Simulation summary

Pt₄RhRu₄ (I4/mmm, tetragonal) was studied in r²SCAN, where its cell volume (Z = 2) equals 257.6 Å³.
Within LDA, orthorhombic indium monosulfide (Pnnm, orthorhombic) is found to have a cell volume (Z = 4) of 179.5 Å³ and a volume per atom of 22.43 Å³.
Within r²SCAN, BaCr5Fe3 (P-3m1) is found to have a cell volume of 313.6 Å³ and a number of atoms in the cell of 18.
Ti₂V₂Si₃Sn (Pm, monoclinic) was studied in PET-OMat-S (machine-learned potential), where its cell volume equals 123.9 Å³ and its number of formula units Z equals 1.
Within PBEsol, TiRbOSe (Pmm2, orthorhombic) is found to have a cell volume (4 atoms) of 98.69 Å³ and a volume per atom of 24.67 Å³.
BeLi₂GeSe₄ (I-4, tetragonal) was studied in r²SCAN, where its cell volume (Z = 2) equals 346.4 Å³.
MgCu₂SiO₄ (C2/m, monoclinic) was studied in r2SCAN+D3(BJ), where its cell volume equals 159.7 Å³, its number of formula units Z equals 2 and its volume per atom equals 9.980 Å³.
Within r²SCAN, ReZrH₆ (R3m, rhombohedral) is found to have a cell volume (hexagonal axes) of 431.5 Å³ and a number of atoms in the cell of 48.
Within r²SCAN, ScLaO₂ (R-3m, rhombohedral) is found to have a cell volume (hexagonal axes, Z = 3) of 234.6 Å³.
Ni₁₂Yb₂P₇ (P-6, hexagonal) was studied in r²SCAN, where its cell volume equals 253.7 Å³ and its number of formula units Z equals 1.
AlIn₂Pd₅ (Pbam, orthorhombic) was studied in r²SCAN, where its cell volume equals 254.7 Å³ and its number of atoms in the cell equals 16.
OsScY₂C₄ (Immm, orthorhombic) was studied in r²SCAN, where its cell volume (Z = 2) equals 210.7 Å³ and its volume per atom equals 13.17 Å³.
Within r2SCAN+SOC, TiZrC₂ (Pmmn, orthorhombic) is found to have a cell volume of 93.23 Å³ and a number of formula units Z of 2.
L12 ZrIr3 (Pm-3m) was studied in PBE, where its cell volume equals 62.94 Å³ and its number of formula units Z equals 1.
Within PBE, WTaC (P4/mmm, tetragonal) is found to have a cell volume of 116.7 Å³ and a number of atoms in the cell of 9.
Within MACE-MPA-0 (machine-learned potential), RuFe₃Y₂Ge₄ (C222, orthorhombic) is found to have a cell volume (20 atoms) of 331.0 Å³.